Calculated properties

CuGaSn (F-43m) / RPA@r2SCAN / formation energy 0.0 eV per atom
WPt3Ni (C2/c), (001) surface, 8.8 Å film / WC / density of states within about 0.2 eV of the Fermi level 0.908 states/eV per atom
BaYCuSeS2 (Cmcm), electrons / r2SCAN+SOC / Seebeck coefficient at 600 K (doping 1e+18 per cm³) -545 μV/K / Seebeck coefficient at 600 K (doping 1e+19 per cm³) -348 μV/K / Seebeck coefficient at 600 K (doping 1e+20 per cm³) -163 μV/K / Seebeck coefficient at 600 K (doping 1e+21 per cm³) -46 μV/K
Aurivillius-phase Bi2W2O9 (#60), Bi_W / r2SCAN with HSE06 band edges / zero phonon line (electron capture at charge 0) 2.87 eV / relaxation energy (electron capture at charge 0) 1.24 eV / mean phonon energy (electron capture at charge 0) 55 meV / lower bound on the Huang Rhys factor (electron capture at charge 0) 22.6 / classical barrier to nonradiative capture (electron capture at charge 0) 0.53 eV / emission peak if radiative (electron capture at charge 0) 1.62 eV
La2Ag5Zn12 (R-3m) / r2SCAN / width of hyperbolic range 0.00 eV / mean interband ε2 from 800 to 2500 nm 61
Ba2Pd2Al3 (#12) / r2SCAN / mean Bader charge (Ba) 1.09 e / mean Bader charge (Pd) -2.31 e / mean Bader charge (Al) 0.81 e
CaVMoO6 (#9) / r2SCAN+U / field gradient Vzz (Ca) 1.17 ×10²¹ V/m² / field gradient's asymmetry (Ca) 0.64 / quadrupole coupling size (Ca) 1.15 MHz / highest NQR line (Ca) 0.237 MHz / field gradient Vzz (V) 5.34 ×10²¹ V/m² / field gradient's asymmetry (V) 0.14
MgZn7Se8 (F-43m), Ti on Mg's site / HSE06 (remark: further charges may be stable) / zero phonon line (hole capture at charge 0) 1.49 eV / relaxation energy (hole capture at charge 0) 0.30 eV / mean phonon energy (hole capture at charge 0) 26 meV / lower bound on the Huang Rhys factor (hole capture at charge 0) 11.4 / classical barrier to nonradiative capture (hole capture at charge 0) 1.21 eV / emission peak if radiative (hole capture at charge 0) 1.20 eV
Co2MnGe(100) grown on magnesium oxide (100) / r2SCAN+rVV10 (remark: this method failed a lab check: work of separation) / work of separation 2.03 J/m²
ScZn2Al (#63) / r2SCAN / electrons per atom (filled shells, Sc 3d) 2.3 / band centre from the Fermi level (filled shells, Sc 3d) -1.80 eV / electrons per atom (filled shells, Zn 3d) 9.9 / band centre from the Fermi level (filled shells, Zn 3d) -7.62 eV / electrons per atom (filled shells, Al 3p) 3.0 / band centre from the Fermi level (filled shells, Al 3p) -3.21 eV
Mg5Pd6Bi (#65) / r2SCAN / electrons per atom (filled shells, Pd 4d) 9.6 / band centre from the Fermi level (filled shells, Pd 4d) -3.13 eV / electrons per atom (filled shells, Bi 6s) 1.8 / band centre from the Fermi level (filled shells, Bi 6s) -11.46 eV / electrons per atom (filled shells, Bi 6p) 3.7 / band centre from the Fermi level (filled shells, Bi 6p) -3.95 eV
tetragonal SrSnO3 (I4/mcm), holes / r2SCAN+SOC / Seebeck coefficient at 300 K (doping 1e+18 per cm³) 743 μV/K / Seebeck coefficient at 300 K (doping 1e+19 per cm³) 544 μV/K / Seebeck coefficient at 300 K (doping 1e+20 per cm³) 346 μV/K / Seebeck coefficient at 300 K (doping 1e+21 per cm³) 154 μV/K